Calculations on Pb4SnSe2Te3 (space group I4mm) with MACE-MPA-0 (machine-learned potential) yield a unit-cell volume (Z = 2) of 659.3 Å³ and a volume per atom of 32.97 Å³.
Calculations on Au (space group Im-3m) with DFT-PBEsol yield a volume of the conventional unit cell of 34.12 Å³, a number of atoms in the cell of 2 and a volume per atom of 17.06 Å³.